First-principles data

Within r2SCAN+rVV10 with HSE06 band edges, F-43m InAs(110) on P63/m Ba4Ta2O9(0001), fit 2 is found to have a valence band offset (film relative to the substrate) of 1.84 eV and a conduction band offset (film relative to the substrate) of -3.47 eV. Ac2SF4 (R-3m) was studied in r²SCAN, where its average Bader charge of Ac equals 2.39 e, its average Bader charge of S equals -1.42 e and its average Bader charge of F equals -0.84 e. NiAsTe4 (P2/m) was studied in r2SCAN+rVV10, where its average Bader charge of Ni equals 0.13 e, its average Bader charge of As equals 0.09 e and its average Bader charge of Te equals -0.05 e. ZrTaN (P4/nmm) was studied in PBEsol with the coupling to phonons, where its electronic specific heat coefficient γ equals 4.75 mJ/(mol K²). Within SOGGA11, LiBaTlSb2 (I-4m2) is found to have a density of states within about 0.2 eV of the Fermi energy of 0.238 states/eV per atom. Bi(SO4)F (C2/m) was studied in r²SCAN, where its bismuth 6s occupation number per atom equals 1.9, its bismuth 6s band centre (filled states only, valence band top at zero) equals -7.59 eV, its bismuth 6p occupation number per atom equals 1.1, its bismuth 6p band centre (filled states only, valence band top at zero) equals -4.99 eV, its sulfur 3p occupation number per atom equals 1.2 and its sulfur 3p band centre (filled states only, valence band top at zero) equals -6.05 eV. Sr_i in Sr3BN3 (P4/mmm) (at the chemical potential limit most favorable to the defect) was studied in r2SCAN with HSE06 band edges (remark: further charges may be stable), where its ΔE_f(q = +2) with the Fermi energy at the VBM equals 2.50 eV, its ΔE_f(q = +1) with the Fermi energy at the VBM equals 3.78 eV and its ΔE_f(q = 0) with the Fermi energy at the VBM equals 5.09 eV. Cr3Sn (Pm-3n) was studied in r2SCAN+rVV10, where its enthalpy of formation equals 0.4 eV/atom. Electrons in CaMgTe2 (R-3m) was studied in r2SCAN+SOC, where its thermopower at 300 K for a doping level of 1e+18 cm⁻³ equals -506 μV K⁻¹, its thermopower at 300 K for a doping level of 1e+19 cm⁻³ equals -310 μV K⁻¹, its thermopower at 300 K for a doping level of 1e+20 cm⁻³ equals -137 μV K⁻¹ and its thermopower at 300 K for a doping level of 1e+21 cm⁻³ equals -51 μV K⁻¹. Within r²SCAN, BaMgS2O8 (R-3) ((10-10) biaxial strain, ε = +1.2%) is found to have a lattice parameter c of 22.23 Å, a volumetric mass density of 3.790 g/cm^3, a mean distance to the closest neighbouring atom of 1.645 Å, a distance from barium to the closest atom in its first coordination shell of 2.864 Å, a distance from Ba to its farthest first-shell neighbor of 3.098 Å and an out-of-plane strain normal to (10-10) of -0.710 %. Within r2SCAN+rVV10 shifted to the HSE06 gap, PaHSe2 (R3m) is found to have a zero-frequency electronic refractive index of 2.97, a high-frequency dielectric constant ε_∞ of 8.79, an index of refraction n for 589 nm light of 3.47, a Δn (long-wavelength limit) of 0.302, a refractive-index anisotropy at 589 nm of 0.483 and an E_onset (direct absorption, α = 1/μm) of 2.45 eV. Within r²SCAN, CaLa2Rh4Sb3 (P-4m2) is found to have a La NQCC (absolute value) of 29.9 MHz and a La NQR frequency ν_NQR (highest line) of 6.17 MHz. TiIr (Cmcm) was studied in HSE, where its density of states within about 0.2 eV of the Fermi energy equals 0.405 states/eV per atom, its G_VRH equals 105.7 GPa, its modulus of elasticity (Hill average) equals 278.6 GPa, its ν_H equals 0.317, its v_L (polycrystal) equals 5.407 km/s and its shear sound speed (polycrystalline) equals 2.797 km/s. LiYbCu2P2 (P-3m1) was studied in r2SCAN+rVV10, where its volume per atom equals 15 Å³/atom. Within r²SCAN, a sheet of ZrSnSSe3 (ΔL/L_0 = +2% along the in-plane direction orthogonal to a shortest lattice vector, other dimensions clamped) (remark: doubtful) is found to have a VBM depth below vacuum of 6.3 eV. mercurous fluoride (I4/mmm) was studied in BEEF-vdW, with its ensemble's spread, where its enthalpy of formation equals -1.2 eV/atom. Experimentally, it has a formation enthalpy of -485.34 kJ/mol for Hg2F2 (298 K). Ba3Cu17AgP6 (C2/m) was studied in r²SCAN, where its bulk resistivity times mean free path along the axis where the product is largest equals 32.1 ×10⁻¹⁶ Ω m². Sr2PtAl3 (P63/mmc) was studied in r²SCAN, where its real part of the dielectric function at 633 nm equals 3.2 and its dielectric loss factor ε″ at 633 nm wavelength equals 18. Within r2SCAN+U+rVV10 shifted to the HSE06 gap, Mn2F7 (C2/c) is found to have a calculated absorption edge offset above E_g of 0.00 eV, an E_onset (direct absorption, α = 10/μm) of 0.57 eV and a theoretical maximum power conversion efficiency of a 0.5 μm thick solar cell from direct absorption of 14.0 %. Within r²SCAN, Sr2RhPdAl6 (R-3m) is found to have an electric field gradient V_zz at Sr of -5.61 ×10²¹ V/m², a Sr quadrupolar asymmetry parameter η_Q of 0.00, a Sr NQCC (absolute value) of 41.4 MHz, a Sr NQR frequency ν_NQR (highest line) of 6.90 MHz, an electric field gradient V_zz at Rh of 2.15 ×10²¹ V/m² and a Rh quadrupolar asymmetry parameter η_Q of 0.00. La2CoCuO6 (R-3) was studied in SevenNet-l3i5 (machine-learned potential), where its volume per atom equals 12 Å³/atom. Rb2AgInBr6 (P21/c) was studied in r2SCAN+rVV10, where its electric field gradient V_zz at In equals 1.05 ×10²¹ V/m², its In quadrupolar asymmetry parameter η_Q equals 0.47, its In NQCC (absolute value) equals 19.6 MHz and its In NQR frequency ν_NQR (highest line) equals 3.21 MHz. Ca2Ni3IrP4 (P-4m2) was studied in r²SCAN, where its DOS(E_F) equals 0.40 per eV per atom. Mg4Ta3NbN8 (R-3m) was studied in r²SCAN, where its plasma frequency ω_p equals 5.16 eV, its rms band velocity at the Fermi level equals 6.31 ×10⁵ m/s, its resistivity–mean free path product (ρλ) equals 12.1 ×10⁻¹⁶ Ω m², its ω_p,min equals 2.63 eV, its ω_p,max equals 6.05 eV and its ρ_0λ along the best axis equals 8.91 ×10⁻¹⁶ Ω m².